* RbGdO<sub>2</sub> (R-3m): DFT-PBE unit-cell volume (hexagonal axes, Z = 3) 217.4 Å³
* TaW3S6Te2 (P-6m2): PBE+D3(BJ) volume of the conventional unit cell (12 atoms) 230.4 Å³, volume per atom 19.20 Å³
* Sr<sub>2</sub>NdV<sub>3</sub>O<sub>8</sub> (C2/m): PBE+U unit cell volume (28 atoms) 377.4 Å³
* Y2Ni8SiGe (Immm): DFT (r2SCAN) unit cell volume 324.7 Å³, number of atoms in the cell 24